VSnS2Se2 (space group Pm) was studied in r2SCAN+rVV10, where its magnetization M equals 0.1 Bohr magnetons per atom.

Within r²SCAN, ZnGe5P2 (space group P-4m2) is found to have a magnetization M of 0.0 Bohr magnetons per atom.

Within r²SCAN, NNi2W3 (space group P4132) is found to have a magnetization M of 0.0 Bohr magnetons per atom.

Hg2SbAs (space group Pca21) was studied in r2SCAN+rVV10, where its magnetization M equals 0.0 Bohr magnetons per atom.